DFT results

ZnNi₃CoO₄(PO₄) (Cm) by DFT (r2SCAN) -> magnetic moment 2.00 μB per formula unit
RbNa₉Pt₁₄Cu₅Au (C2/m) by DFT (PBEsol) -> magnetic moment 0.00 μB per formula unit
Bi2ZnO5 (Pbca) by DFT (r2SCAN) -> magnetic moment 0.00 μB per formula unit
ScFe6Sn4Ge2 (P6/mmm) by DFT (r2SCAN) -> magnetic moment 0.00 μB per formula unit